compound & space group & case & theory & D(E) averaged from about 0.2 eV below to about 0.2 eV above EF [states/eV per atom] \\
\hline
HfNb2P & Cmcm & at 20 GPa & LAK & 0.387 \\
Z phase (CrNbN) & - & - & DFT-r2SCAN & 0.363 \\